r²SCAN+rVV10 predicts that C17H17ClN2O2 (space group Pc) has a volume of the unit cell (78 atoms) of 725.4 Å³.

DFT-r2SCAN gives La3Rh8Au (space group R-3m) a volume of the unit cell (hexagonal axes) of 664.2 Å³ and a number of formula units Z of 3.

DFT-HSE06 gives TiPt2Ag (space group I4/mmm) a volume of the unit cell (Z = 2) of 122.8 Å³.

PET-MAD-S 1.6 (machine-learned potential) gives hcp Cd a volume of the unit cell (2 atoms) of 44.54 Å³.